Computed values

compound  symmetry  functional  result
IrNa4O4  I4/m  r2SCAN  occupation n_5d per Ir atom 6.7; centre of gravity of the occupied Ir 5d states with respect to the top of the valence band -3.90 eV; occupation n_2p per O atom 5.1; centre of gravity of the occupied O 2p states with respect to the top of the valence band -3.03 eV
Br4ClH3K8  R-3m  r2SCAN+rVV10  occupation n_3p per K atom 6.0; centre of gravity of the occupied K 3p states with respect to the top of the valence band -12.80 eV; occupation n_1s per H atom 1.6; centre of gravity of the occupied H 1s states with respect to the top of the valence band -0.12 eV; occupation n_4p per Br atom 5.8; centre of gravity of the occupied Br 4p states with respect to the top of the valence band -1.85 eV